With rev-vdW-DF2, we obtain for Ba₂Al₂GeSi in Pmm2, orthorhombic a volume of the unit cell (6 atoms) of 166.0 Å³.
With r²SCAN+U, we obtain for BaYb₂CoO₅ in Pnma, orthorhombic a volume of the unit cell (Z = 4) of 481.3 Å³.
With PET-OMat-S (machine-learned potential), we obtain for BaInCuTe₂Se in Cmc2₁, orthorhombic a volume of the unit cell (Z = 4) of 713.4 Å³ and a volume per atom of 29.73 Å³.
Calculations on La₂RuAgC in P4/mmm, tetragonal with r2SCAN yield a volume of the unit cell (5 atoms) of 112.0 Å³.
With r2SCAN, we obtain for Ga₃Li in Pm3̄m, cubic a volume of the unit cell (4 atoms) of 64.66 Å³.
Calculations on Cu₃O₄ in Imma, orthorhombic with r2SCAN yield a volume of the unit cell (28 atoms) of 276.9 Å³.
Calculations on In₄Sb₃As in P4̄3m, cubic with PBE yield a volume of the unit cell of 280.6 Å³, a number of formula units Z of 1 and a volume per atom of 35.07 Å³.
Calculations on SnC₆Si in P3m1, trigonal with PET-OMat-S (machine-learned potential) yield a volume of the unit cell of 75.30 Å³ and a number of formula units Z of 1.
Calculations on Fe₆Sn₂B in P6̄2m, hexagonal with r2SCAN yield a volume of the unit cell of 119.2 Å³ and a number of formula units Z of 1.
Calculations on orthorhombic Ba₂SiP₄ with r²SCAN+rVV10 yield a volume of the unit cell (56 atoms) of 1452 Å³ and a volume per atom of 25.93 Å³.
With HSE06, we obtain for Pd₃Pt in I4/mmm, tetragonal a volume of the unit cell (Z = 2) of 119.3 Å³ and a volume per atom of 14.91 Å³.
With r²SCAN+rVV10, we obtain for CrTiNb2S4 in P2/c a volume of the unit cell of 245.3 Å³ and a number of atoms in the cell of 16.